| Compound | Symmetry | Case | Functional | Lattice thermal conductivity within one 100 nm grain (a) [W/(m K)] | Lattice thermal conductivity within one 100 nm grain (b) [W/(m K)] | Lattice thermal conductivity within one 100 nm grain (c) [W/(m K)] |
|---|---|---|---|---|---|---|
| WAl$_2$Sr$_3$O$_9$ | P-3m1 | T = 600 K | r²SCAN | 4.0 | 4.0 | 3.9 |
| NbBiO$_4$ | C2/c | T = 300 K | r²SCAN | 1.7 | 1.4 | 1.8 |